At the HSE12s+SOC level, ScPdCuSn (F-43m, no. 216) shows a unit-cell volume of 272.3 Å³, a number of atoms in the cell of 16 and a volume per atom of 17.02 Å³.

According to HSE, BaSrAgSbO6 (I-4, no. 82) has a volume of the conventional unit cell (20 atoms) of 278.8 Å³ and a volume per atom of 13.94 Å³.

At the MACE-MPA-0 (machine-learned potential) level, CrMoN2 (Pmm2, no. 25) shows a unit-cell volume (Z = 1) of 36.40 Å³.

At the PET-OMat-S (machine-learned potential) level, CuCoOS (Cm) shows a volume of the unit cell of 117.6 Å³, a number of atoms in the cell of 8 and a volume per atom of 14.70 Å³.

According to WC, CdHg2Te3 (P3m1, no. 156) has a unit cell volume of 212.0 Å³, a number of atoms in the cell of 6 and a volume per atom of 35.33 Å³.

At the r2SCAN+U level, Fe2CrO4 (Imma) shows a cell volume of 296.2 Å³ and a number of atoms in the cell of 28.

At the r2SCAN+D3(BJ) level, ZrTaS2Se2 (Pm, no. 6) shows a cell volume (6 atoms) of 133.0 Å³ and a volume per atom of 22.17 Å³.

According to r²SCAN, RbMgAgTe2 (I-4m2, no. 119) has a conventional cell volume of 322.6 Å³ and a number of formula units Z of 2.

At the PET-OMat-S (machine-learned potential) level, InGaN2 (Cm, no. 8) shows a cell volume V of 331.4 Å³ and a number of formula units Z of 6.

At the GGA-PBEsol level, AgSbSe2 (Pnma, no. 62) shows a volume of the unit cell (Z = 4) of 413.5 Å³.

According to GGA-PBEsol, TiMnFe2 (P4/mmm, no. 123) has a unit cell volume (Z = 1) of 46.09 Å³ and a volume per atom of 11.52 Å³.

At the r2SCAN+rVV10 level, AcBiPo (I4/mmm, no. 139) shows a volume of the unit cell (Z = 4) of 436.1 Å³.

According to r2SCAN+rVV10, CsAgGa2Cl8 (P-3, no. 147) has a volume of the unit cell (12 atoms) of 324.8 Å³.

According to GGA-PBEsol, Na2CuP (Cmcm, no. 63) has a volume of the conventional unit cell of 307.9 Å³ and a number of formula units Z of 4.

According to rigid-ion Morse (force field), Sr2ZrSnO6 (I4/m) has a cell volume (20 atoms) of 275.0 Å³.

According to HSEsol, ReNi8 (I4/mmm, no. 139) has a cell volume V (18 atoms) of 189.2 Å³.